Computed values

At the r2SCAN+rVV10 level, amorphous Ge22Sb10Se39Te29 (remark: a learned potential made the glass) shows a S_vib at T = 300 K of 5.30 k_B per atom and a zero-point vibrational energy of 23.8 meV/atom. According to r²SCAN, HfMn2 (space group P6_3/mmc, hexagonal) has a formation energy relative to the convex hull of 26 meV/atom, a cohesive energy of 4.44 eV/atom, a total density of states (TDOS) at E_F of 0.69 per eV per atom, a bare electronic specific heat coefficient γ of 4.89 mJ/(mol K²), a volumetric mass density of 10.1 g cm⁻³ and a ΔE_f with SOC of -0.170 eV/atom. According to r²SCAN, Ca2ZrPt4Ge3 (space group P-4m2, tetragonal) has a formation energy relative to the convex hull of 83 meV/atom, a cohesive energy of 5.34 eV/atom, a total density of states (TDOS) at E_F of 0.52 per eV per atom, a bare electronic specific heat coefficient γ of 12.2 mJ/(mol K²), a volumetric mass density of 10.09 g cm⁻³ and a ΔE_f with SOC of -0.905 eV/atom. At the r²SCAN level, Sr3Pd4Zn4 (space group I-43m) shows a formation energy relative to the convex hull of 49 meV/atom, a cohesive energy of 3.06 eV/atom, a total density of states (TDOS) at E_F of 0.60 per eV per atom, a bare electronic specific heat coefficient γ of 15.5 mJ/(mol K²) and a volumetric mass density of 6.52 g cm⁻³.